First-principles data

BaGeF₆(01-12)/Li₂CN₂(101)
functional: r2SCAN+rVV10 with HSE06 band edges
valence band offset Ev(film) − Ev(substrate): -5.17 eV
conduction band offset Ec(film) − Ec(substrate): -1.53 eV

YI₃(0001)/SrUO₄(01-12)
functional: r2SCAN+rVV10 with HSE06 band edges
valence band offset Ev(film) − Ev(substrate): 0.05 eV
conduction band offset Ec(film) − Ec(substrate): 0.07 eV

Pnnm InS(101) on P-3m1 PtS2(0001)
functional: r2SCAN+rVV10 with HSE06 band edges
valence band offset Ev(film) − Ev(substrate): 0.08 eV
conduction band offset Ec(film) − Ec(substrate): 0.76 eV

Pm-3m CsBr(110) on Pnma BaCeO3(001)
functional: r2SCAN+rVV10 with HSE06 band edges
valence band offset Ev(film) − Ev(substrate): -0.800 eV
conduction band offset Ec(film) − Ec(substrate): 0.867 eV

P-4m2 HgCdTe2(001) [zincblende (100)] on F-43m CdTe(100)
functional: r2SCAN+rVV10 with HSE06 band edges
valence band offset Ev(film) − Ev(substrate): 0.205 eV
conduction band offset Ec(film) − Ec(substrate): -0.654 eV

AgI(100)/CdTe(100), fit 2
functional: HSE06
remark: not checked against measurements
valence band offset Ev(film) − Ev(substrate): 0.12 eV
conduction band offset Ec(film) − Ec(substrate): 1.09 eV

P-4m2 InGaSb2(112) [zincblende (110)] on I41/amd ZrSiO4(110)
functional: r2SCAN+rVV10 with HSE06 band edges
valence band offset Ev(film) − Ev(substrate): 4.80 eV
conduction band offset Ec(film) − Ec(substrate): -1.58 eV

R-3 BiI3(0001) on R-3m RbHoSe2(0001)
functional: r2SCAN+rVV10 with HSE06 band edges
remark: 4f levels left out
valence band offset Ev(film) − Ev(substrate): -2.78 eV
conduction band offset Ec(film) − Ec(substrate): -3.35 eV

GeSb₂Te₄(0001)/Y₃TaO₇(110)
functional: r2SCAN+rVV10 with HSE06 band edges
valence band offset Ev(film) − Ev(substrate): 2.94 eV

NaCl(100)/ScN(100)
functional: r2SCAN+rVV10 with HSE06 band edges
valence band offset Ev(film) − Ev(substrate): -3.81 eV
conduction band offset Ec(film) − Ec(substrate): 1.95 eV

Cu₂O(111)/Si(111)
functional: r2SCAN+rVV10 with HSE06 band edges
valence band offset Ev(film) − Ev(substrate): -0.571 eV
conduction band offset Ec(film) − Ec(substrate): 0.266 eV

ZnSnSb₂(100)/AgInTe₂(001), fit 2
functional: r2SCAN+rVV10
remark: not checked against measurements
valence band offset Ev(film) − Ev(substrate): 0.16 eV
conduction band offset Ec(film) − Ec(substrate): -0.17 eV